Computed values

zinc-blende SiGe (F-43m), +2.25% uniaxial strain along [110] / HLE17 / calculated band gap: 1.0 eV; vs expt.: Si0.5Ge0.5 (alloy, amorphous): optical gap = 1.45 eV (film, hydrogenated a-Si,Ge:H, about 50 at.% Ge, glow discharge, Tauc plot)
Mg3BaO4 (Cmmm, no. 65) / rigid-ion Morse (force field) / lowest optical phonon at the zone centre (negative if imaginary): -158.4 cm⁻¹
PtYB4 (I4/mmm, no. 139) / DFT-r2SCAN / mean interband ε2 from 800 to 2500 nm: 26
ErSi2 (P6/mmm) / DFT-r2SCAN / formation energy: -0.5 eV/atom
Dy2Ir3Ge5 (Ibam) / DFT-r2SCAN / bulk modulus: 155 GPa
amorphous Ge24As7Se40Te29 / r²SCAN with HSE06's shift (remark: a learned potential made the glass) / refractive index at 1550 nm: 3.141
AlAuSe2 (R-3m, no. 166) / r²SCAN+SOC / hole mass (harmonic mean over directions): 0.521 m_e
ZrSrAs2 (R-3m, no. 166) / r²SCAN+rVV10 / resistivity times mean free path along worst axis: 98.0 ×10⁻¹⁶ Ω m²
CaGe2O5 (P-1), at 600 K / DFT-r2SCAN / median free path (heat carriers): 12 nm / median speed (heat carriers): 3.7 km/s / median lifetime (heat carriers): 2.9 ps
ordered Hg0.25Zn0.75S0.5Se0.5 (R3m, no. 160), +2% biaxial strain in the (0001) plane / Stillinger-Weber (force field) / energy relative to the unstrained cell: 6.302 meV/atom / mean in-plane stress, positive in tension: 2.279 GPa
Zr4PtCu (P4/mmm) / DFT-r2SCAN / field gradient Vzz (Cu): -4.30 ×10²¹ V/m² / field gradient's asymmetry (Cu): 0.00 / quadrupole coupling size (Cu): 22.9 MHz / highest NQR line (Cu): 11.4 MHz
Ni4YB (P6/mmm, no. 191) / DFT-r2SCAN / resistivity times mean free path along worst axis: 26.3 ×10⁻¹⁶ Ω m²